First-principles data

hybrid DFT (HSE06) predicts that K2PdBr6 (space group Fm-3m) has a calculated band gap of 1.19 eV.

DFT-PBEsol gives MnVAsP (space group No. 156) (at 4.5 GPa) a calculated band gap of 0.00 eV.

HSE06@PBE gives antifluorite Na2Te (at 4.5 GPa) a calculated band gap of 3.36 eV.

hybrid DFT (HSE06) predicts that HgZn3S4 (space group I-42m) has a calculated band gap of 2.42 eV.